{"compound": "CaPdCuGa", "space_group": "R3m", "method": "hybrid DFT (HSE06)", "theoretical electronic band gap [eV]": 0.00}
{"compound": "P21/m HfTe3(10-1) on P42/mnm ZnF2(100)", "method": "r²SCAN+rVV10", "smallest cross-interface atomic separation [Å]": 2.11, "interface dipole (ID) [eV]": -0.47}
{"compound": "Al5C3N", "space_group": "P63/mmc", "system": "at 300 K", "method": "DFT (r2SCAN)", "third-order force as a percentage of the second-order force for classical thermal displacements": 12, "percent of heat-carrying phonon scattering due to four-phonon processes": 4, "wave-like tunneling share of κ_L in percent": 4}
{"compound": "Zr3O3N2", "space_group": "Cmcm, no. 63", "method": "DFT (r2SCAN)", "mean phonon frequency ⟨ω⟩ for Zr atoms [1/cm]": 226, "mean phonon frequency ⟨ω⟩ for O atoms [1/cm]": 410, "mean phonon frequency ⟨ω⟩ for N atoms [1/cm]": 547}
{"compound": "MgHg3As16", "space_group": "P-1, no. 2", "method": "r²SCAN's bands fitted to HSE06's (with spin-orbit coupling)", "band-gap energy of the bands employed, from HSE06 with spin-orbit coupling (SOC) [eV]": 0.78}
{"compound": "RuRhPt", "space_group": "Pmmn, no. 59", "method": "DFT (r2SCAN)", "ħω_p [eV]": 6.25, "v_F,rms [×10⁵ m/s]": 4.21, "electrical resistivity times electron MFP [×10⁻¹⁶ Ω m²]": 5.83, "minimum unscreened plasma frequency [eV]": 5.50, "maximum Drude plasma frequency [eV]": 7.39, "ρ × λ (best axis) [×10⁻¹⁶ Ω m²]": 4.35}
{"compound": "HfCl2", "space_group": "P63/mmc, no. 194", "method": "r²SCAN+D4", "volume [Å³ per atom]": 21.2}
{"compound": "SrTi2O5", "space_group": "C2, no. 5", "method": "DFT (r2SCAN)", "remark": "signs depend on the cell's orientation", "ionic contribution to the electro-optic coefficient r22 [pm/V]": 14.2, "ionic contribution to the electro-optic coefficient r43 [pm/V]": 11.4, "ionic contribution to the electro-optic coefficient r32 [pm/V]": 3.44, "ionic contribution to the electro-optic coefficient r12 [pm/V]": 3.11, "ionic contribution to the electro-optic coefficient r63 [pm/V]": 3.36, "ionic contribution to the electro-optic coefficient r61 [pm/V]": 1.56}
{"compound": "Sr2HgN", "space_group": "Cmcm, no. 63", "method": "DFT (r2SCAN)", "v_F (rms) [10⁵ m/s]": 4.04, "ω_p,a [eV]": 3.37, "plasma frequency along the b axis [eV]": 1.13, "plasma energy along the c direction [eV]": 2.87}
{"compound": "Y2(CN2)NBr", "space_group": "Cmmm, no. 65", "method": "DFT (r2SCAN)", "splitting of the top two valence bands [eV]": 0.45}
{"compound": "Sc2PdGe", "space_group": "P21/m, no. 11", "method": "DFT (r2SCAN)", "volumetric mass density [g/cm^3]": 5.83, "energy above the convex hull of competing phases [meV atom⁻¹]": 14, "E_coh [eV/atom]": 4.93, "DOS at E_F [per eV per atom]": 0.17}
{"compound": "K2CeMgS4", "space_group": "P2/m, no. 10", "method": "r²SCAN+rVV10", "formation energy per atom [eV/atom]": -1.78}
{"compound": "BiGaS3", "space_group": "P21/m, no. 11", "method": "DFT (r2SCAN)", "formation energy per atom [eV/atom]": -0.58}
{"compound": "Cs4OsO4", "space_group": "I4/m, no. 87", "system": "189Os Mössbauer spectrum", "method": "DFT (r2SCAN)", "osmium isomer shift δ_IS (rel. to Ir-189 source) [mm/s]": -1.74}
{"compound": "KPb2SbCl8", "space_group": "P2/m, no. 10", "method": "r²SCAN+rVV10", "electron effective mass m* [m0]": 0.68}
{"compound": "LiH", "space_group": "Fm-3m", "method": "hybrid DFT (HSE06)", "theoretical minimum direct band gap [eV]": 3.97}